Computed values

Formula, Symmetry, Method, Remark, Result
monoclinic Sm2CoGe2, C2/m, r2SCAN, -, density of states at the Fermi energy 0.54 per eV per atom; unrenormalised electronic heat capacity coefficient 6.40 mJ/(mol K²); crystal density 8.00 g/cm³; net magnetic moment excluding 4f moments 0.00 μB per formula unit
amorphous Ni54Ti27Hf19 (at.%), -, r2SCAN, a learned potential made the glass, DOS at EF 0.80 per eV per atom; unrenormalised electronic heat capacity coefficient 2.3 ×10⁻⁴ k_B/K per atom
amorphous Ni40Pd40P20, -, r2SCAN, a learned potential made the glass, DOS at EF 0.61 per eV per atom; unrenormalised electronic heat capacity coefficient 1.7 ×10⁻⁴ k_B/K per atom
amorphous Zr54Ni21Cu17Si8 (at.%), -, r2SCAN, a learned potential made the glass, DOS at EF 0.82 per eV per atom; unrenormalised electronic heat capacity coefficient 2.3 ×10⁻⁴ k_B/K per atom
amorphous Ti49Ta20B31 (at.%), -, r2SCAN, a learned potential made the glass, DOS at EF 0.74 per eV per atom; unrenormalised electronic heat capacity coefficient 2.0 ×10⁻⁴ k_B/K per atom
orthorhombic Sm2Tl, Pmmn, r2SCAN, 4f levels left out, density of states at the Fermi energy 0.46 per eV per atom; unrenormalised electronic heat capacity coefficient 3.27 mJ/(mol K²); crystal density 9.40 g/cm³; net magnetic moment excluding 4f moments 0.95 μB per formula unit; N(EF) including spin-orbit coupling 0.51 per eV per atom
amorphous Ni67Ir22Ta11 (at.%), -, r2SCAN, a learned potential made the glass; some cells are partly ordered, DOS at EF 1.2 per eV per atom; unrenormalised electronic heat capacity coefficient 3.5 ×10⁻⁴ k_B/K per atom
amorphous W56Mo5N39 (at.%), -, r2SCAN, a learned potential made the glass, DOS at EF 0.41 per eV per atom; unrenormalised electronic heat capacity coefficient 1.17 ×10⁻⁴ k_B/K per atom
Er3Pt, Pnma, r2SCAN, -, density of states at the Fermi energy 0.92 per eV per atom; unrenormalised electronic heat capacity coefficient 8.68 mJ/(mol K²); crystal density 10.97 g/cm³; net magnetic moment excluding 4f moments 0.42 μB per formula unit; ΔEf with SOC -0.808 eV/atom
amorphous Ni50B40Ta10, -, r2SCAN, a learned potential made the glass, DOS at EF 0.45 per eV per atom; unrenormalised electronic heat capacity coefficient 1.3 ×10⁻⁴ k_B/K per atom
amorphous W59Mo31B10 (at.%), -, r2SCAN, a learned potential made the glass; some cells are partly ordered, DOS at EF 0.63 per eV per atom; unrenormalised electronic heat capacity coefficient 1.8 ×10⁻⁴ k_B/K per atom
PrYbS3, Cmcm, r2SCAN, 4f levels left out, density of states at the Fermi energy 0.15 per eV per atom; unrenormalised electronic heat capacity coefficient 1.70 mJ/(mol K²); crystal density 5.77 g/cm³; total magnetic moment without the Pr 4f contribution 0.00 μB per formula unit; ΔEf with SOC -2.230 eV/atom
amorphous Zr67W33 (at.%), -, r2SCAN, a learned potential made the glass; some cells are partly ordered, DOS at EF 1 per eV per atom; unrenormalised electronic heat capacity coefficient 2.9 ×10⁻⁴ k_B/K per atom
amorphous Zr76Ni24 (at.%), -, r2SCAN, a learned potential made the glass, DOS at EF 1 per eV per atom; unrenormalised electronic heat capacity coefficient 2.9 ×10⁻⁴ k_B/K per atom
amorphous Ta40W40Si10C10, -, r2SCAN, a learned potential made the glass, DOS at EF 0.56 per eV per atom; unrenormalised electronic heat capacity coefficient 1.6 ×10⁻⁴ k_B/K per atom
triclinic Ba2EuNpO6, P-1, r2SCAN+U, -, density of states at the Fermi energy 0.53 per eV per atom; unrenormalised electronic heat capacity coefficient 12.4 mJ/(mol K²); crystal density 7.46 g/cm³; N(EF) including spin-orbit coupling 0.53 per eV per atom
amorphous W76P24 (at.%), -, r2SCAN, a learned potential made the glass, DOS at EF 0.54 per eV per atom; unrenormalised electronic heat capacity coefficient 1.6 ×10⁻⁴ k_B/K per atom
amorphous Cu25Nb18.8Ni18.8Ti18.8Zr18.8 (at.%), -, r2SCAN, a learned potential made the glass, DOS at EF 0.88 per eV per atom; unrenormalised electronic heat capacity coefficient 2.5 ×10⁻⁴ k_B/K per atom
amorphous W53Zr28Al14Cu5 (at.%), -, r2SCAN, a learned potential made the glass, DOS at EF 0.71 per eV per atom; unrenormalised electronic heat capacity coefficient 2.0 ×10⁻⁴ k_B/K per atom
Eu2VMoO6, P-1, r2SCAN+U, -, density of states at the Fermi energy 0.94 per eV per atom; unrenormalised electronic heat capacity coefficient 22.2 mJ/(mol K²); crystal density 7.47 g/cm³
tetragonal Sm2BiHO, I-4m2, r2SCAN, 4f levels left out, density of states at the Fermi energy 0.13 per eV per atom; unrenormalised electronic heat capacity coefficient 1.50 mJ/(mol K²); crystal density 8.86 g/cm³; N(EF) including spin-orbit coupling 0.11 per eV per atom
amorphous Mo60Y24Ti16 (at.%), -, r2SCAN, a learned potential made the glass, DOS at EF 0.95 per eV per atom; unrenormalised electronic heat capacity coefficient 2.8 ×10⁻⁴ k_B/K per atom
amorphous Ta38Ti37Ni25 (at.%), -, r2SCAN, a learned potential made the glass, DOS at EF 0.96 per eV per atom; unrenormalised electronic heat capacity coefficient 2.8 ×10⁻⁴ k_B/K per atom
amorphous Ti50Cu50, -, r2SCAN, a learned potential made the glass, DOS at EF 0.89 per eV per atom; unrenormalised electronic heat capacity coefficient 2.5 ×10⁻⁴ k_B/K per atom